DFT results

* YCuOS in P4/nmm, No. 129, at a pressure of 5 GPa: HSE06 hybrid DFT atomic volume 15 Å³/atom
* thallium uranium zirconium sulfide Tl3U3ZrS8 in R-3m, No. 166: r2SCAN+rVV10 mean net atomic charge of Tl from Bader analysis 0.63 e, mean net atomic charge of U from Bader analysis 1.92 e, mean net atomic charge of Zr from Bader analysis 2.08 e, mean net atomic charge of S from Bader analysis -1.22 e
* ordered InTe0.5Se0.5 in P-3m1, No. 164: HSE12s calculated direct band gap 0.949 eV
* BaSrOSe in Pca21, No. 29: r2SCAN+rVV10 5p-projected electron count per Ba site in the occupied bands 6.0, occupied Ba 5p band center relative to the valence band maximum -11.65 eV, 2p-projected electron count per O site in the occupied bands 5.4, occupied O 2p band center relative to the valence band maximum -1.38 eV, 4p-projected electron count per Se site in the occupied bands 5.4, occupied Se 4p band center relative to the valence band maximum -0.72 eV
* anatase titania, Nb-for-Ti substitution adjacent to a Ti monovacancy (Nb(Ti)–V(Ti)): HSE06 hybrid DFT (remark: the host may rearrange around Nb_Ti–v_Ti(+2); the host may rearrange around v_Ti(0)) binding energy E_b for Nb(Ti)^+ + V(Ti)^0 + h⁺ -> (Nb(Ti)-V(Ti))^2+ (positive = bound) 0.71 eV
* Y3ONS2 in C2/m, No. 12, at 600 kelvin: r2SCAN meta-GGA lattice thermal conductivity along the a axis within a single 100 nm grain 2.3 W m⁻¹ K⁻¹, lattice thermal conductivity along the b axis within a single 100 nm grain 4.1 W m⁻¹ K⁻¹, lattice thermal conductivity along the c axis within a single 100 nm grain 1.9 W m⁻¹ K⁻¹
* Cr3Sb(PO4)6 in P1, No. 1: r2SCAN+U E_VBM − E_VBM(opposite spin) 0.48 eV, CBM offset between the two spin channels 2.06 eV
* La-Sc compound LaSc2 in R-3m, No. 166: r2SCAN meta-GGA (remark: metallic, and in good metals electrons carry most of the heat) K/G 1.50, longitudinal acoustic velocity 4.07 km/s, shear-wave speed c_s 2.42 km/s, average elastic wave velocity v_m 2.68 km/s, Debye temp. 262 K, minimum lattice thermal conductivity κ_min 0.54 W m⁻¹ K⁻¹
* Sc-Rh-Sn-Al compound ScRhSnAl4 in P4/mmm, No. 123: PBEsol+DMFT highest long-lived on-site d-electron moment in the paramagnetic (PM) phase 0.015 μB, largest unscreened (instantaneous) d-shell local moment 1.093 μB, QP mass enhancement 1.009
* Li3MnSiO4(CO3) in P21/m, No. 11: HSE06 hybrid DFT calculated E_g (direct) 3.55 eV
* La-Mn-Pd-Sn compound La2MnPd3Sn4 in P-4m2, No. 115: r2SCAN meta-GGA abs(m_spin) on Mn (SOC) 4.06 μB
* La2VRh3As4 in P-4m2: r2SCAN meta-GGA 11 component of the elastic stiffness tensor in Voigt notation 200 GPa, 12 component of the elastic stiffness tensor in Voigt notation 83.4 GPa, 13 component of the elastic stiffness tensor in Voigt notation 99.9 GPa, 33 component of the elastic stiffness tensor in Voigt notation 187 GPa, 44 component of the elastic stiffness tensor in Voigt notation 59.4 GPa, 66 component of the elastic stiffness tensor in Voigt notation 43.0 GPa